DFT results

r2SCAN run on Pt7Ni5 [Cmmm, No. 65] finished: Bader volume averaged over Ni sites = 10.2 Å³, Bader volume averaged over Pt sites = 16.0 Å³
r2SCAN+rVV10 run on C10H8Br4N2Pt [Pc, No. 7] finished: Bader volume averaged over N sites = 11.5 Å³, Bader volume averaged over H sites = 5.7 Å³, Bader volume averaged over Pt sites = 15.1 Å³, Bader volume averaged over C sites = 10.7 Å³, Bader volume averaged over Br sites = 36.4 Å³
r2SCAN+U run on Ba5Fe3F19 [I4/m] finished: Bader volume averaged over Ba sites = 24.0 Å³, Bader volume averaged over Fe sites = 7.2 Å³, Bader volume averaged over F sites = 14.9 Å³
r2SCAN run on K2Ge(OH)6 [R-3] finished: Bader volume averaged over K sites = 18.0 Å³, Bader volume averaged over Ge sites = 6.2 Å³, Bader volume averaged over O sites = 15.2 Å³, Bader volume averaged over H sites = 2.0 Å³
r2SCAN run on ZrO2 [Pbca] finished: Bader volume averaged over Zr sites = 10.3 Å³, Bader volume averaged over O sites = 14.9 Å³
r2SCAN run on Ta2AmBa3O9 [P-3m1, No. 164] finished: Bader volume averaged over Ba sites = 23.3 Å³, Bader volume averaged over Am sites = 17.7 Å³, Bader volume averaged over Ta sites = 9.2 Å³, Bader volume averaged over O sites = 13.8 Å³
r2SCAN run on Al3CrV12 [Pmmm, No. 47] finished: Bader volume averaged over V sites = 13.1 Å³, Bader volume averaged over Cr sites = 15.5 Å³, Bader volume averaged over Al sites = 14.8 Å³
r2SCAN+rVV10 run on C6H6 [Pbca] finished: Bader volume averaged over C sites = 11.6 Å³, Bader volume averaged over H sites = 6.4 Å³